Simulation summary

Q: What does LDA give for Co₃Hf (space group Pm3̄m)?
A: The magnetic moment is 0.64 μB per formula unit.

Task: estimate the LDA result for Li₄Na (space group I4/mmm).
Answer: magnetic moment 0.00 μB per formula unit

Q: What does r2SCAN give for AgPtW (space group I4mm)?
A: The magnetic moment is 0.00 μB per formula unit.

Task: estimate the HSE06+D3 result for NbMnS₃ (space group R32).
Answer: magnetic moment 0.00 μB per formula unit

Task: estimate the r²SCAN+D4 result for NbCO₄ (space group Cmm2).
Answer: magnetic moment 0.00 μB per formula unit

Q: What does r²SCAN+rVV10 give for Mo₂KN₂F₅ (space group I4/mmm)?
A: The magnetic moment is 0.00 μB per formula unit.

Task: estimate the r2SCAN result for RuMo₃TaTi₂ (space group Pnma).
Answer: magnetic moment 0.00 μB per formula unit

Task: estimate the r²SCAN+rVV10 result for InScSeBr₂ (space group Pnma).
Answer: magnetic moment 0.00 μB per formula unit

Q: What does r2SCAN give for Ir₃BaP₂ (space group P6/mmm)?
A: The magnetic moment is 0.00 μB per formula unit.

Task: estimate the r2SCAN result for InHo₂Ge₂ (space group P4/mbm) (remark: 4f moments left out).
Answer: magnetic moment 0.00 μB per formula unit

Q: What does r²SCAN+rVV10 give for tetradymite-type Sb₂Te₂Se?
A: The magnetic moment is 0.00 μB per formula unit.

Task: estimate the WC result for manganese chromite (space group I4₁md).
Answer: magnetic moment 0.00 μB per formula unit

Q: What does r2SCAN give for sodium phosphate dibasic (space group Pmn2₁)?
A: The magnetic moment is 0.00 μB per formula unit.

Q: What does r2SCAN give for bismuth trioxide (space group Cmc2₁)?
A: The magnetic moment is 0.00 μB per formula unit.

Q: What does r2SCAN give for Co₂BiKO₆ (space group P312)?
A: The magnetic moment is 0.00 μB per formula unit.

Q: What does r2SCAN give for Mn₂Th₂Ge₂C (space group C2/m)?
A: The magnetic moment is 0.00 μB per formula unit.